Crystal & Method & Remark & Mean Z*_Al [e] & Mean Z*_B [e] & Mean Z*_N [e] & Mean Z*_O [e] & Mean Z*_Si [e] \\
\hline
amorphous Si81Al10B9 oxynitride with 75% N & r²SCAN+rVV10 & a learned potential made the glass & 2.77 & 2.10 & -2.34 & -2.00 & 3.28 \\